Computed values

We ran r2SCAN on Lu3Gd5O12 [I2_12_12_1] and found that its gadolinium phonon band centre is 148 cm-1, its lutetium phonon band centre is 134 cm-1 and its oxygen phonon band centre is 398 cm-1.
When a 4H-SiC channel with an a-P0.6Ti0.4O2.3 dielectric is calculated with r2SCAN (remark: a learned potential made the glass), the insulator density is 2.350 g/cm³ and the optical dielectric constant of the insulator is 2.706.
We ran r2SCAN on ZrHf3O8 [I-42m] and found that its highest polar longitudinal optical phonon frequency is 730 cm-1.
We ran r²SCAN+rVV10 on Fe2FrTe3 [Cmcm] and found that its nearest-neighbour bond length d(Fe–Te) is 2.55 Å and its nearest-neighbour bond length d(Fr–Te) is 3.93 Å.
When a sodium azide (01-12)/Zr3GeO8(001) stack is calculated with r²SCAN+rVV10, the W_sep is 0.69 J m⁻², the shortest distance across the interface is 2.25 Å and the interface dipole is -1.64 eV.
We ran r2SCAN on In3Ag2Sc3 [P-62m] and found that its principal component of the electric field gradient at the scandium site is 1.86 ×10²¹ V/m², its asymmetry parameter of the electric field gradient at Sc is 0.70, its magnitude of CQ(Sc) is 9.87 MHz, its frequency of the uppermost Sc NQR line is 2.00 MHz, its principal component of the electric field gradient at the silver site is 1.48 ×10²¹ V/m² and its asymmetry parameter of the electric field gradient at Ag is 0.00.
When ZnMgTe2 [Pnma] is calculated with r²SCAN+rVV10, the Zn 3d PDOS per atom integrated over occupied states is 10, the barycentre of the filled part of the Zn 3d band referenced to the valence band edge Ev is -6.58 eV, the Te 5s PDOS per atom integrated over occupied states is 1.9, the barycentre of the filled part of the Te 5s band referenced to the valence band edge Ev is -10.52 eV, the Te 5p PDOS per atom integrated over occupied states is 5.2 and the barycentre of the filled part of the Te 5p band referenced to the valence band edge Ev is -1.82 eV.
When URb2IBr5 [Cm] is calculated with r²SCAN+U, the E_above_hull is 8 meV per atom and the ρ is 4.32 g/cm³.
When Cu3Sb2 [Ibam] is calculated with r2SCAN, the Re(ε) at 633 nm is -10 and the imaginary relative permittivity (2nk) at 633 nm is 15.
When Mg17Ba2 [R-3m] is calculated with r2SCAN, the ρa(300 K) is 36 micro-ohm cm and the resistivity ρc at T = 300 K is 28 micro-ohm cm.
We ran r2SCAN on Ga8PbAs6Te [F-43m] and found that its ρ is 5.62 g/cm³, its energy above the lowest-energy combination of other phases is 111 meV per atom, its cohesive energy of the solid is 3.11 eV per atom and its N(EF) is 0.01 per eV per atom.
We ran r²SCAN+rVV10 on I4/mcm Ni2B(101) on Fd-3m Si(110) and found that its shortest distance across the interface is 2.04 Å and its interface dipole is 0.0159 eV.
We ran r²SCAN+rVV10 on a Pt2Si3(0001)/rhenium(0001) stack and found that its W_sep is 4.05 J m⁻², its shortest distance across the interface is 2.35 Å and its work function of the film minus that of the substrate is -0.60 eV.
When CuSbAs2 [I-42d] is calculated with r2SCAN, the density of states within about 0.4 eV of the Fermi energy is 0.184 states/eV per atom.
When chalcopyrite CdSiAs2 is calculated with Boltzmann equation in r²SCAN+rVV10, the Wigner coherence term as a fraction of the total lattice thermal conductivity at 300 K (r2SCAN, Boltzmann transport) is 1.54 %, the max/min LTC anisotropy at 300 K (DFT-r2SCAN + BTE) is 1.12, the lowest directional κL at 300 K (r2SCAN, phonon BTE) is 6.88 W m-1 K-1, the mean fractional phonon linewidth ⟨Γ/ω⟩ at T = 300 K from vdW-corrected r²SCAN is 1.0 % and the direction-averaged lattice contribution to the thermal conductivity at 300 K from Boltzmann transport theory at the r2SCAN level is 7.42 W m-1 K-1.
We ran HSE06 on MoCaF5 [P2_1/c] and found that its calculated band gap is 4.04 eV.
When CdPbPAs [I212121] is calculated with PBEsol, the ΔHf is 0.10 eV per atom.
We ran LDA on Ta2Hf2CN2 [Imm2] and found that its density of states within about 0.2 eV of the Fermi energy is 0.360 states/eV per atom.
When a vacancy on the Si sublattice in gittinsite (ZrCaSi2O7) (defect formation energy minimized over growth conditions) is calculated with r²SCAN with HSE06 band edges, the formation energy at the VBM for charge state +3 is 0.88 eV, the formation energy at the VBM for charge state +2 is 2.39 eV, the formation energy at the VBM for charge state +1 is 4.34 eV, the formation energy at the VBM for charge state 0 is 6.58 eV and the formation energy at the VBM for charge state -1 is 9.10 eV.
When the (31-1) surface of MgVO2 [P2/c] is calculated with r2SCAN, the surface formation energy is 1.26 J m⁻².
When Cr2Li2O7 [C2/c] is calculated with r2SCAN, the ion-clamped dielectric constant (r²SCAN) is 3.29.
When Y4GeSb2Te [P2/m] is calculated with r²SCAN+rVV10, the Te 5p PDOS per atom integrated over occupied states is 4.5 and the centroid of the occupied Te 5p PDOS (EF = 0) is -3.88 eV.
When BaTiO3 [P3m1] is calculated with LAK, the electron effective mass is 1.73 m_e. Experiment gives BaTiO3 (P4mm) an electron mass of 6.5 m_e (n-type).
When NiFr2HF3 [Fmm2] is calculated with PBEsol, the V/N is 23.9 Å³ per atom.
We ran PBEsol on Mg3HgO4 [Cmmm] (remark: doubtful) and found that its directional harmonic mean hole mass ⟨1/mh*⟩⁻¹ is 1.103 m_e.
When Al3NPAs [P3m1] ((11-20) in-plane biaxial strain of +0.5%) is calculated with PET-OMAD-S (machine-learned potential), the V/N is 17.6 Å³ per atom.
When Sn4Mg4Ca3 [Immm] is calculated with r2SCAN, the Ca 3d PDOS at EF (states/eV/Ca atom) is 0.16, the Sn 5s PDOS at EF (states/eV/Sn atom) is 0.015 and the Sn 5p PDOS at EF (states/eV/Sn atom) is 0.17.
When LiKSi2O5 [P2_1] is calculated with r2SCAN, the C44 is 50.5 GPa, the C55 is 22.5 GPa, the C66 is 37.3 GPa, the C15 is 8.8 GPa, the C25 is -2.2 GPa and the C35 is 1.3 GPa.
We ran r²SCAN+rVV10 on the SnTe5(100) surface [P2/m] and found that its surface formation energy is 0.34 J m⁻².
When C6H16Br2GeP2 [C2/c] is calculated with r²SCAN+rVV10, the E_above_hull is 23 meV per atom, the cohesive energy of the solid is 3.88 eV per atom and the ρ is 2.12 g/cm³.
We ran HISS on a neutral vacancy on the Mn sublattice in Cu2Rh5Mn [I4/mmm] (32-site supercell) and found that its density of states within about 0.4 eV of the Fermi energy is 0.474 states/eV per atom, its spin polarization around the Fermi energy is -4.50 %, its net μ_spin per cell is 19.67 μB and its largest single-site spin moment (m_max) is 4.324 μB.
We ran a dielectric-dependent hybrid+SOC on β-Ga2O3/β-Al0.25In0.5Ga1.25O3 on β-Ga2O3(010) and found that its electron barrier from the first layer into the second layer is -0.306 eV, its calculated band gap Eg of the first layer is 5.04 eV and its calculated band gap Eg of the second layer is 4.58 eV.